With DFT-r2SCAN, we obtain for Ag2Au3In2 (#12) an electric field gradient V_zz at Ag of 4.27 ×10²¹ V/m², an asymmetry parameter of the electric field gradient at Ag of 0.47, an electric field gradient V_zz at In of -8.46 ×10²¹ V/m², an asymmetry parameter of the electric field gradient at In of 0.34, an abs(C_Q) for In of 158 MHz and a highest NQR transition frequency for In of 26.1 MHz. With DFT-r2SCAN, we obtain for hcp Cd (P63/mmc) an electric field gradient V_zz at Cd of 11.5 ×10²¹ V/m² and an asymmetry parameter of the electric field gradient at Cd of 0.00. With r2SCAN+U, we obtain for Li2YNpF8 (#82) an electric field gradient V_zz at Y of -2.41 ×10²¹ V/m² and an asymmetry parameter of the electric field gradient at Y of 0.36. Calculations on Fr2K2OI2 (#139) with r2SCAN+rVV10 yield an electric field gradient V_zz at O of -1.75 ×10²¹ V/m², an asymmetry parameter of the electric field gradient at O of 0.00, an abs(C_Q) for O of 1.08 MHz, a highest NQR transition frequency for O of 0.325 MHz, an electric field gradient V_zz at I of -1.33 ×10²¹ V/m² and an asymmetry parameter of the electric field gradient at I of 0.00. With DFT-r2SCAN, we obtain for ScMnGa (Imma) an electric field gradient V_zz at Sc of -1.20 ×10²¹ V/m², an asymmetry parameter of the electric field gradient at Sc of 0.94, an abs(C_Q) for Sc of 6.36 MHz, a highest NQR transition frequency for Sc of 1.23 MHz, an electric field gradient V_zz at Mn of -1.59 ×10²¹ V/m² and an asymmetry parameter of the electric field gradient at Mn of 0.88. Calculations on Zr3Fe5Co3Al (#160) with DFT-r2SCAN yield an electric field gradient V_zz at Co of -4.80 ×10²¹ V/m², an asymmetry parameter of the electric field gradient at Co of 1, an abs(C_Q) for Co of 48.8 MHz, a highest NQR transition frequency for Co of 9.33 MHz and an electric field gradient V_zz at Al of -0.04 ×10²¹ V/m². Calculations on BaCu2(PO4)2 (#2) with r2SCAN+U yield an electric field gradient V_zz at Ba of 11.4 ×10²¹ V/m², an asymmetry parameter of the electric field gradient at Ba of 0.63, an abs(C_Q) for Ba of 65.0 MHz, a highest NQR transition frequency for Ba of 34.6 MHz, an electric field gradient V_zz at Cu of -17.3 ×10²¹ V/m² and an asymmetry parameter of the electric field gradient at Cu of 0.14. With DFT-r2SCAN, we obtain for Ca6InN5 (#193) an electric field gradient V_zz at Ca of 2.99 ×10²¹ V/m², an asymmetry parameter of the electric field gradient at Ca of 0.53, an abs(C_Q) for Ca of 2.95 MHz, a highest NQR transition frequency for Ca of 0.613 MHz, an electric field gradient V_zz at In of 37.4 ×10²¹ V/m² and an asymmetry parameter of the electric field gradient at In of 0.00. Calculations on Ag3Rh(PO4)2 (C2/m) with DFT-r2SCAN yield an electric field gradient V_zz at Rh of -1.76 ×10²¹ V/m², an asymmetry parameter of the electric field gradient at Rh of 0.77, an electric field gradient V_zz at P of 0.71 ×10²¹ V/m² and an asymmetry parameter of the electric field gradient at P of 0.91. Calculations on VNi2Ru (#123) with DFT-r2SCAN yield an electric field gradient V_zz at V of 1.00 ×10²¹ V/m², an asymmetry parameter of the electric field gradient at V of 0.00, an abs(C_Q) for V of 1.26 MHz, a highest NQR transition frequency for V of 0.271 MHz, an electric field gradient V_zz at Ni of 2.80 ×10²¹ V/m² and an asymmetry parameter of the electric field gradient at Ni of 0.60. With DFT-r2SCAN, we obtain for NaCdVO4 (#63) an electric field gradient V_zz at V of -0.81 ×10²¹ V/m², an asymmetry parameter of the electric field gradient at V of 0.45, an abs(C_Q) for V of 1.02 MHz and a highest NQR transition frequency for V of 0.214 MHz. Calculations on zircon-type YAsO4 (#141) with DFT-r2SCAN yield an electric field gradient V_zz at Y of 0.013 ×10²¹ V/m², an asymmetry parameter of the electric field gradient at Y of 0.00, an electric field gradient V_zz at As of -3.61 ×10²¹ V/m², an asymmetry parameter of the electric field gradient at As of 0.00, an abs(C_Q) for As of 27.2 MHz and a highest NQR transition frequency for As of 13.6 MHz. With DFT-r2SCAN, we obtain for Sc4IrPd2Ag (#166) an electric field gradient V_zz at Pd of -1.95 ×10²¹ V/m², an asymmetry parameter of the electric field gradient at Pd of 0.00, an abs(C_Q) for Pd of 31.1 MHz, a highest NQR transition frequency for Pd of 9.33 MHz, an electric field gradient V_zz at Ag of -1.32 ×10²¹ V/m² and an asymmetry parameter of the electric field gradient at Ag of 0.00. Calculations on Zr3Ti3Ga2Si (#189) with DFT-r2SCAN yield an electric field gradient V_zz at Zr of -2.60 ×10²¹ V/m², an asymmetry parameter of the electric field gradient at Zr of 0.52, an abs(C_Q) for Zr of 11.1 MHz, a highest NQR transition frequency for Zr of 3.17 MHz, an electric field gradient V_zz at Ti of 2.07 ×10²¹ V/m² and an asymmetry parameter of the electric field gradient at Ti of 0.53. With DFT-r2SCAN, we obtain for AgZnGa (#107) an electric field gradient V_zz at Ag of -6.59 ×10²¹ V/m², an asymmetry parameter of the electric field gradient at Ag of 0.00, an electric field gradient V_zz at Zn of -3.91 ×10²¹ V/m², an asymmetry parameter of the electric field gradient at Zn of 0.00, an abs(C_Q) for Zn of 11.5 MHz and a highest NQR transition frequency for Zn of 3.46 MHz. Calculations on ZnInAlS4 (#82) with DFT-r2SCAN yield an electric field gradient V_zz at S of -8.69 ×10²¹ V/m², an asymmetry parameter of the electric field gradient at S of 0.54, an abs(C_Q) for S of 14.6 MHz and a highest NQR transition frequency for S of 7.64 MHz. With DFT-r2SCAN, we obtain for SrAgZn (C2/m) an electric field gradient V_zz at Sr of 0.60 ×10²¹ V/m², an asymmetry parameter of the electric field gradient at Sr of 0.48, an abs(C_Q) for Sr of 4.45 MHz, a highest NQR transition frequency for Sr of 0.727 MHz, an electric field gradient V_zz at Ag of 3.85 ×10²¹ V/m² and an asymmetry parameter of the electric field gradient at Ag of 0.36. Calculations on CaCu5-type YFe5 (P6/mmm) with DFT-r2SCAN yield an electric field gradient V_zz at Y of 7.62 ×10²¹ V/m² and an asymmetry parameter of the electric field gradient at Y of 0.00. With DFT-r2SCAN, we obtain for CeYZn2As2O2 (P4mm) an electric field gradient V_zz at Y of 9.41 ×10²¹ V/m², an electric field gradient V_zz at Zn of -0.86 ×10²¹ V/m², an abs(C_Q) for Zn of 2.53 MHz and a highest NQR transition frequency for Zn of 0.724 MHz. With r2SCAN+U+rVV10, we obtain for CsTl2MnBr5 (#140) an electric field gradient V_zz at Cs of -1.51 ×10²¹ V/m², an asymmetry parameter of the electric field gradient at Cs of 0.00, an abs(C_Q) for Cs of 0.125 MHz, a highest NQR transition frequency for Cs of 0.027 MHz, an electric field gradient V_zz at Tl of -8.02 ×10²¹ V/m² and an asymmetry parameter of the electric field gradient at Tl of 0.34. Calculations on C16H36Ag2N8O8 (P-1) with r2SCAN+rVV10 yield an electric field gradient V_zz at Ag of 7.39 ×10²¹ V/m² and an asymmetry parameter of the electric field gradient at Ag of 0.73. With DFT-r2SCAN, we obtain for Sc2MgZn16 (#160) an electric field gradient V_zz at Mg of -0.42 ×10²¹ V/m², an asymmetry parameter of the electric field gradient at Mg of 0.00, an abs(C_Q) for Mg of 2.03 MHz and a highest NQR transition frequency for Mg of 0.609 MHz. With DFT-r2SCAN, we obtain for Au6SnBi (#25) an electric field gradient V_zz at Sn of -9.17 ×10²¹ V/m², an asymmetry parameter of the electric field gradient at Sn of 0.16, an electric field gradient V_zz at Bi of -19.9 ×10²¹ V/m², an asymmetry parameter of the electric field gradient at Bi of 0.73, an abs(C_Q) for Bi of 203 MHz and a highest NQR transition frequency for Bi of 32.4 MHz. Calculations on MgPdP (#189) with DFT-r2SCAN yield an electric field gradient V_zz at Mg of 0.23 ×10²¹ V/m², an asymmetry parameter of the electric field gradient at Mg of 0.39, an abs(C_Q) for Mg of 1.12 MHz and a highest NQR transition frequency for Mg of 0.327 MHz. With r2SCAN+U, we obtain for MgCr3(SO4)6 (#146) an electric field gradient V_zz at Mg of 0.145 ×10²¹ V/m², an asymmetry parameter of the electric field gradient at Mg of 0.00, an abs(C_Q) for Mg of 0.700 MHz and a highest NQR transition frequency for Mg of 0.210 MHz. Calculations on CaLa6Mg5 (#65) with DFT-r2SCAN yield an electric field gradient V_zz at Ca of 0.46 ×10²¹ V/m², an asymmetry parameter of the electric field gradient at Ca of 0.49, an abs(C_Q) for Ca of 0.453 MHz and a highest NQR transition frequency for Ca of 0.095 MHz. With DFT-r2SCAN, we obtain for Zr5Sb3O (P63/mcm) an electric field gradient V_zz at Sb of 14.5 ×10²¹ V/m², an asymmetry parameter of the electric field gradient at Sb of 0.99, an abs(C_Q) for Sb of 190 MHz, a highest NQR transition frequency for Sb of 50.4 MHz, an electric field gradient V_zz at O of 0.21 ×10²¹ V/m² and an asymmetry parameter of the electric field gradient at O of 0.00. With r2SCAN+rVV10, we obtain for C18H12N2O4Zn (#2) an electric field gradient V_zz at Zn of -3.09 ×10²¹ V/m², an asymmetry parameter of the electric field gradient at Zn of 0.97, an abs(C_Q) for Zn of 9.12 MHz and a highest NQR transition frequency for Zn of 2.42 MHz. With DFT-r2SCAN, we obtain for Ca2Ag6Ga3 (#189) an electric field gradient V_zz at Ca of 0.30 ×10²¹ V/m², an asymmetry parameter of the electric field gradient at Ca of 0.00, an abs(C_Q) for Ca of 0.300 MHz, a highest NQR transition frequency for Ca of 0.064 MHz, an electric field gradient V_zz at Ga of 4.99 ×10²¹ V/m² and an asymmetry parameter of the electric field gradient at Ga of 0.17. Calculations on TiRhGe (#62) with DFT-r2SCAN yield an electric field gradient V_zz at Ge of 2.52 ×10²¹ V/m², an asymmetry parameter of the electric field gradient at Ge of 0.12, an abs(C_Q) for Ge of 11.9 MHz and a highest NQR transition frequency for Ge of 1.98 MHz. Calculations on MoMn4Zn (F-43m) with DFT-r2SCAN yield an electric field gradient V_zz at Mo of -2.30 ×10²¹ V/m², an asymmetry parameter of the electric field gradient at Mo of 0.00, an abs(C_Q) for Mo of 1.22 MHz, a highest NQR transition frequency for Mo of 0.367 MHz, an electric field gradient V_zz at Mn of -3.60 ×10²¹ V/m² and an asymmetry parameter of the electric field gradient at Mn of 0.74. With DFT-r2SCAN, we obtain for Ba2Sn3Ge2 (#12) an electric field gradient V_zz at Ba of 2.14 ×10²¹ V/m², an asymmetry parameter of the electric field gradient at Ba of 0.18, an abs(C_Q) for Ba of 12.2 MHz, a highest NQR transition frequency for Ba of 6.14 MHz, an electric field gradient V_zz at Ge of 1.81 ×10²¹ V/m² and an asymmetry parameter of the electric field gradient at Ge of 0.31.